{"formula": "La4MgSi3O13", "sg": "P63", "case": "at 600 K", "xc": "r2SCAN", "frequency below which heat is carried (50%) [cm-1]": 51, "frequency below which heat is carried (90%) [cm-1]": 439}